{"compound": "spinel zinc gallium oxide", "space_group": "Fd-3m", "system": "substitutional nitrogen impurity at the oxygen site", "method": "r²SCAN with HSE06 band edges", "number of unpaired electrons in the +3 charge state": 0.00, "number of unpaired electrons in the +2 charge state": 1, "number of unpaired electrons in the +1 charge state": 2, "number of unpaired electrons in the 0 charge state": 1, "number of unpaired electrons in the -1 charge state": 0.00}
{"compound": "YBiSe3", "space_group": "P21/m", "system": "Sn on Bi's site", "method": "r²SCAN+rVV10 with HSE06 band edges", "number of unpaired electrons in the +1 charge state": 0.00, "number of unpaired electrons in the 0 charge state": 1, "number of unpaired electrons in the -1 charge state": 0.00}
{"compound": "4H-carborundum", "space_group": "P63mc", "system": "substitutional molybdenum impurity at the carbon site, site 2b at 1/3 2/3 0.44", "method": "r²SCAN with HSE06 band edges", "remark": "further charges may be stable", "number of unpaired electrons in the +3 charge state": 1, "number of unpaired electrons in the +2 charge state": 0.00, "number of unpaired electrons in the +1 charge state": 1, "number of unpaired electrons in the 0 charge state": 0.00, "number of unpaired electrons in the -1 charge state": 1}
{"compound": "calcium scandium oxide (CaSc2O4)", "space_group": "Cmcm", "system": "substitutional fluorine impurity at the oxygen site, site 4c at 0 0.45 0.25", "method": "r²SCAN with HSE06 band edges", "remark": "further charges may be stable", "number of unpaired electrons in the +1 charge state": 0.00, "number of unpaired electrons in the 0 charge state": 1}